Calculated properties

Formula; Space group; Functional; Density of states within about 0.4 eV of the Fermi energy [states/eV per atom]
CrWRh10; Cm; WC; 1.106
Zr2TiNbN4; P-6m2; optB88-vdW; 0.387